Simulation summary

Task: estimate the r2SCAN+rVV10 result for C$_{16}$H$_{11}$N$_4$O$_3$Re (space group No. 2).
Answer: electron effective mass along [101] 4.8 m_e and effective electron mass at 23° to the a direction 31 m_e

Task: estimate the r2SCAN+rVV10 result for Cs$_2$Pt$_3$S$_4$ (space group No. 69).
Answer: electron m* (∥ a) 0.67 m_e, m$_e$*[010] 2.1 m_e and electron effective mass along c 2.4 m_e

Q: What does r2SCAN+rVV10 give for CsRbSnCl$_4$ (space group No. 107)?
A: The m$_n$* parallel to the (001) plane is 0.25 m_e and the electron effective mass along c is 5.7 m_e.

Task: estimate the r2SCAN meta-GGA result for LiYAs$_2$O$_7$ (space group No. 5).
Answer: m$_e$* at 5° from [10$\bar{1}$] 0.44 m_e, m$_e$* at 14° from [101] 0.62 m_e and m$_e$*[010] 0.68 m_e

Q: What does r2SCAN meta-GGA give for NaClF$_4$ (space group No. 119)?
A: The m$_n$* parallel to the (001) plane is 1.5 m_e and the electron effective mass along c is 6.7 m_e.

Task: estimate the r2SCAN meta-GGA result for SrPdF6 (space group R-3).
Answer: m$_n$* parallel to the (001) plane 5.6 m_e and electron effective mass along c 6.8 m_e

Task: estimate the r2SCAN+rVV10 result for Cs$_2$CaCuCl$_6$ (space group No. 139).
Answer: m$_n$* parallel to the (001) plane 7.3 m_e and electron effective mass along c 5.9 m_e

Q: What does r2SCAN meta-GGA give for Li$_2$MgZnAs$_2$ (space group No. 115)?
A: The m$_n$* parallel to the (001) plane is 0.26 m_e and the electron effective mass along c is 0.32 m_e.